crystal  symmetry  case  functional  remark  result
filled skutterudite ThFe₄P₁₂  -  at 300 K  DFT-r2SCAN  -  frequency below which heat is carried in 100 nm grains (50%) 192 cm-1; frequency below which heat is carried in 100 nm grains (90%) 285 cm-1
InN  -  -  r²SCAN with spin–orbit coupling  The undoped crystal's own electrons and holes change the coefficient by 10 μV/K or more up to 10¹⁹ per cm³ at 300 K, up to 10²⁰ at 600 K and up to 10²⁰ at 900 K, and the second set's often at heavier doping and lower temperature too. Those values, of which some even have their sign reversed, hang on the gap, and on giving electrons and holes the same relaxation time. r2SCAN usually makes a gap too narrow. HSE06 gives these bands a gap of 0.68 eV  undoped Seebeck coefficient with scattering by density of states (300 K) -40 μV/K; undoped Seebeck coefficient with scattering by density of states (600 K) -22 μV/K; undoped Seebeck coefficient with scattering by density of states (900 K) -20 μV/K
SeF  P1, triclinic  -  r²SCAN+rVV10  -  energy above hull 38 meV/atom; cohesive energy 2.90 eV/atom; density 4.13 g/cm³
AgCuZn₄  C2/m, monoclinic  -  DFT-r2SCAN  -  phonon-limited resistivity at 300 K 5.0 μΩ cm
wurtsalt ZnZrN₂  -  -  DFT-r2SCAN  -  calculated band gap 2.48 eV
alpha-quartz GeO2  P3221  -  DFT-HSE06  -  net moment 0.00 μB/atom
AgMnCrS₄  Imma, orthorhombic  -  DFT-r2SCAN  -  log moment slope with log volume 0.80; hydrostatic bulk modulus 83.8 GPa
SrAs₂O₆ (101̄1)  P6₃/mcm, hexagonal  7.9 Å film  DFT-PBEsol  -  surface energy 0.81 J/m2